Computed values

HfMgO5Si (space group Cc) by DFT-PBEsol => heat of formation -3.06 eV/atom
NbTaW2 (space group Pmmm) by DFT-PBEsol => heat of formation -0.06 eV/atom
GaO3Si (space group P1) by DFT (r2SCAN) => heat of formation -2.41 eV/atom
Cu2O2Sr (space group I41/amd) by DFT-PBEsol => heat of formation -1.40 eV/atom
NaNb2O8P (space group P212121) by DFT (r2SCAN) => heat of formation -2.73 eV/atom
As4B2GaIn (space group P1) by MACE-MPA-0 (machine-learned potential) => heat of formation 0.08 eV/atom
cubic SrF2 (space group Fm-3m) by r²SCAN+D4 => heat of formation -4.27 eV/atom; vs measured: formation enthalpy = -1215 kJ/mol (298 K)
CaIrLaZn (space group Amm2) by DFT (r2SCAN) => heat of formation -0.54 eV/atom